First-principles data

Crystal & Space group & Method & Imaginary part of the interband dielectric function at 0.5 eV & Imaginary part of the interband dielectric function at 0.75 eV & Imaginary part of the interband dielectric function at 1 eV & Imaginary part of the interband dielectric function at 1.25 eV & Imaginary part of the interband dielectric function at 1.5 eV & Imaginary part of the interband dielectric function at 2 eV \\
\hline
L12 Pd3Sn & Pm-3m & r²SCAN & 38 & 42 & 45 & 62 & 55 & 34 \\